DFT results

At the HSE06 + SOC level, orthorhombic InSiP3 (space group Pnma) shows a thermopower S (undoped, T = 300 K) of -151 μV/K, a thermopower S (undoped, T = 600 K) of -72 μV/K and a thermopower S (undoped, T = 900 K) of -39 μV/K.
According to HSE06 + SOC, triclinic FeSi4P4 (space group P1) has a thermopower S (undoped, T = 900 K) of -376 μV/K.
According to r²SCAN + SOC, monoclinic TeSe4 (space group Cc) (remark: The undoped crystal's own electrons and holes change the coefficient by 10 μV/K or more up to 10¹⁸ per cm³ at 600 K and up to 10¹⁹ at 900 K, and the second set's often at heavier doping and lower temperature too. Those values hang on the gap, and on giving electrons and holes the same relaxation time. r2SCAN usually makes a gap too narrow. HSE06 gives these bands a gap of 1.09 eV) has an intrinsic S(600 K) along the σ_max axis of 297 μV/K, an intrinsic S(900 K) along the σ_max axis of 229 μV/K, a thermoelectric power of the undoped crystal along its second-best conducting axis at 600 K of 245 μV/K, a thermoelectric power of the undoped crystal along its second-best conducting axis at 900 K of 194 μV/K, an intrinsic Seebeck coefficient along the least conductive principal axis at 600 K of -625 μV/K and an intrinsic Seebeck coefficient along the least conductive principal axis at 900 K of -406 μV/K.
According to HSE06 + SOC, Th2Re2Si2C (space group C2/m) has a thermopower S (undoped, T = 300 K) of -16 μV/K, a thermopower S (undoped, T = 600 K) of -17 μV/K and a thermopower S (undoped, T = 900 K) of -15 μV/K.
According to HSE06 + SOC, trigonal Pt2TlS3 (space group P-3m1) has an intrinsic Seebeck coefficient along the a axis at 900 K of -297 μV/K and an undoped c-axis Seebeck coefficient at 900 K of -150 μV/K.
At the r²SCAN + SOC level, tetragonal Sn2CdMgP4 (space group I-4) shows a thermopower S (undoped, T = 900 K) of -409 μV/K.
At the r²SCAN + SOC level, cubic Rh3PrC (space group Pm-3m) (remark: The undoped crystal's own electrons and holes change the coefficient by 10 μV/K or more up to 10²¹ per cm³ at 300 K, up to 10²¹ at 600 K and up to 10²¹ at 900 K, and the second set's often at heavier doping and lower temperature too. Those values, of which some even have their sign reversed, hang on the overlap, and on giving electrons and holes the same relaxation time. r2SCAN can close a real gap. In the DFT code and without spin-orbit coupling, HSE06 gives these bands no gap) shows a thermopower S (undoped, T = 300 K) of -6 μV/K, a thermopower S (undoped, T = 600 K) of -11 μV/K and a thermopower S (undoped, T = 900 K) of -13 μV/K.
According to r²SCAN + SOC, cubic BiTm (space group Fm-3m) (remark: The undoped crystal's own electrons and holes change the coefficient by 10 μV/K or more up to 10²¹ per cm³ at 300 K, up to 10²¹ at 600 K and up to 10²¹ at 900 K, and the second set's often at heavier doping and lower temperature too. Those values, of which some even have their sign reversed, hang on the overlap, and on giving electrons and holes the same relaxation time. r2SCAN can close a real gap. In the DFT code and without spin-orbit coupling, HSE06 gives these bands no gap) has a thermopower S (undoped, T = 300 K) of -6 μV/K, a thermopower S (undoped, T = 600 K) of -12 μV/K and a thermopower S (undoped, T = 900 K) of -18 μV/K.
According to HSE06 + SOC, orthorhombic Rh2NbYSb2 (space group Pmn21) has a thermopower S (undoped, T = 600 K) of 82 μV/K and a thermopower S (undoped, T = 900 K) of 33 μV/K.
According to HSE06 + SOC, arsenopyrite-type RuSbTe (space group P21/c) has an intrinsic S(600 K) along the σ_max axis of 256 μV/K, an intrinsic S(900 K) along the σ_max axis of 108 μV/K, a thermoelectric power of the undoped crystal along its second-best conducting axis at 600 K of 563 μV/K, a thermoelectric power of the undoped crystal along its second-best conducting axis at 900 K of 377 μV/K, an intrinsic Seebeck coefficient along the least conductive principal axis at 600 K of 370 μV/K and an intrinsic Seebeck coefficient along the least conductive principal axis at 900 K of 195 μV/K.
At the r²SCAN + SOC level, Ba2Cu2HfSe5 (space group C2/m) (remark: The undoped crystal's own electrons and holes change the coefficient by 10 μV/K or more up to 10¹⁸ per cm³ at 300 K, up to 10¹⁹ at 600 K and up to 10²⁰ at 900 K, and the second set's often at heavier doping and lower temperature too. Those values, of which some even have their sign reversed, hang on the gap, and on giving electrons and holes the same relaxation time. r2SCAN usually makes a gap too narrow. HSE06 gives these bands a gap of 0.67 eV) shows an intrinsic Seebeck coefficient along the least conductive principal axis at room temperature of 246 μV/K, an intrinsic Seebeck coefficient along the least conductive principal axis at 600 K of 188 μV/K and an intrinsic Seebeck coefficient along the least conductive principal axis at 900 K of 163 μV/K.
According to r²SCAN + SOC, Mg3Zr2TiN6 (space group C2/m) (remark: The undoped crystal's own electrons and holes change the coefficient by 10 μV/K or more up to 10¹⁸ per cm³ at 900 K, and the second set's often at heavier doping and lower temperature too. Those values hang on the gap, and on giving electrons and holes the same relaxation time. r2SCAN usually makes a gap too narrow. HSE06 gives these bands a gap of 1.72 eV) has a thermopower S (undoped, T = 600 K) of -304 μV/K and a thermopower S (undoped, T = 900 K) of -213 μV/K.
At the r²SCAN + SOC level, orthorhombic SrBa3Si2 (space group Pmc21) (remark: The undoped crystal's own electrons and holes change the coefficient by 10 μV/K or more up to 10¹⁹ per cm³ at 600 K and up to 10²⁰ at 900 K, and the second set's often at heavier doping and lower temperature too. Those values, of which some even have their sign reversed, hang on the gap, and on giving electrons and holes the same relaxation time. r2SCAN usually makes a gap too narrow. HSE06 gives these bands a gap of 0.60 eV) shows an undoped c-axis Seebeck coefficient at room temperature of -410 μV/K, an undoped c-axis Seebeck coefficient at 600 K of -185 μV/K and an undoped c-axis Seebeck coefficient at 900 K of -167 μV/K.
At the HSE06 + SOC level, monoclinic NbSeBr3 (space group P2/c) shows a thermopower S (undoped, T = 900 K) of -231 μV/K.
At the r²SCAN + SOC level, W2MoS6 (space group P3m1) (remark: The undoped crystal's own electrons and holes change the coefficient by 10 μV/K or more up to 10¹⁸ per cm³ at 900 K, and the second set's often at heavier doping and lower temperature too. Those values hang on the gap, and on giving electrons and holes the same relaxation time. r2SCAN usually makes a gap too narrow. HSE06 gives these bands a gap of 1.35 eV) shows a thermopower S (undoped, T = 600 K) of -133 μV/K and a thermopower S (undoped, T = 900 K) of -64 μV/K.
According to HSE06 + SOC, monoclinic Y4C7 (space group P21/c) has an intrinsic Seebeck coefficient along the least conductive principal axis at room temperature of -86 μV/K, an intrinsic Seebeck coefficient along the least conductive principal axis at 600 K of -26 μV/K and an intrinsic Seebeck coefficient along the least conductive principal axis at 900 K of 24 μV/K.
According to HSE06 + SOC, triclinic InSe3 (space group P1) has an intrinsic S(900 K) along the σ_max axis of -516 μV/K, a thermoelectric power of the undoped crystal along its second-best conducting axis at 900 K of -610 μV/K and an intrinsic Seebeck coefficient along the least conductive principal axis at 900 K of 39 μV/K.
At the HSE06 + SOC level, tetragonal TaO2 (space group I41/a) shows an intrinsic Seebeck coefficient along the a axis at 600 K of -934 μV/K, an intrinsic Seebeck coefficient along the a axis at 900 K of -666 μV/K, an undoped c-axis Seebeck coefficient at 600 K of -121 μV/K and an undoped c-axis Seebeck coefficient at 900 K of -125 μV/K.
According to HSE06 + SOC, monoclinic TaS3 (space group P21/m) has an intrinsic S(300 K) along the σ_max axis of -387 μV/K, an intrinsic S(600 K) along the σ_max axis of -240 μV/K, an intrinsic S(900 K) along the σ_max axis of -193 μV/K, a thermoelectric power of the undoped crystal along its second-best conducting axis at room temperature of 410 μV/K, a thermoelectric power of the undoped crystal along its second-best conducting axis at 600 K of 209 μV/K and a thermoelectric power of the undoped crystal along its second-best conducting axis at 900 K of 145 μV/K.
According to r²SCAN + SOC, monoclinic SnRhTe (space group P21/c) (remark: The undoped crystal's own electrons and holes change the coefficient by 10 μV/K or more up to 10¹⁸ per cm³ at 300 K, up to 10¹⁹ at 600 K and up to 10²⁰ at 900 K, and the second set's often at heavier doping and lower temperature too. Those values hang on the gap, and on giving electrons and holes the same relaxation time. r2SCAN usually makes a gap too narrow. HSE06 gives these bands a gap of 0.49 eV) has an intrinsic Seebeck coefficient along the least conductive principal axis at room temperature of -124 μV/K, an intrinsic Seebeck coefficient along the least conductive principal axis at 600 K of -44 μV/K and an intrinsic Seebeck coefficient along the least conductive principal axis at 900 K of -31 μV/K.
At the r²SCAN + SOC level, ZnAs (space group Pbca) (remark: The undoped crystal's own electrons and holes change the coefficient by 10 μV/K or more up to 10¹⁸ per cm³ at 600 K and up to 10¹⁹ at 900 K, and the second set's often at heavier doping and lower temperature too. Those values hang on the gap, and on giving electrons and holes the same relaxation time. r2SCAN usually makes a gap too narrow. HSE06 gives these bands a gap of 0.90 eV) shows an undoped c-axis Seebeck coefficient at room temperature of 28 μV/K, an undoped c-axis Seebeck coefficient at 600 K of 31 μV/K and an undoped c-axis Seebeck coefficient at 900 K of 23 μV/K.
At the r²SCAN + SOC level, stannite-type SnZnCu2Se4 (remark: The undoped crystal's own electrons and holes change the coefficient by 10 μV/K or more up to 10¹⁹ per cm³ at 300 K, up to 10²⁰ at 600 K and up to 10²⁰ at 900 K, and the second set's often at heavier doping and lower temperature too. Those values, of which some even have their sign reversed, hang on the gap, and on giving electrons and holes the same relaxation time. r2SCAN usually makes a gap too narrow. HSE06 gives these bands a gap of 0.57 eV) shows a thermopower S (undoped, T = 300 K) of -63 μV/K, a thermopower S (undoped, T = 600 K) of -68 μV/K and a thermopower S (undoped, T = 900 K) of -58 μV/K.
At the HSE06 + SOC level, tetragonal Hf2Ba3Se7 (space group I4/mmm) shows a thermopower S (undoped, T = 600 K) of -603 μV/K and a thermopower S (undoped, T = 900 K) of -441 μV/K.
At the HSE06 + SOC level, monoclinic BiSb3S6 (space group P21/m) shows an intrinsic S(600 K) along the σ_max axis of -732 μV/K, an intrinsic S(900 K) along the σ_max axis of -462 μV/K, a thermoelectric power of the undoped crystal along its second-best conducting axis at 600 K of -555 μV/K, a thermoelectric power of the undoped crystal along its second-best conducting axis at 900 K of -310 μV/K, an intrinsic Seebeck coefficient along the least conductive principal axis at 600 K of -338 μV/K and an intrinsic Seebeck coefficient along the least conductive principal axis at 900 K of -136 μV/K.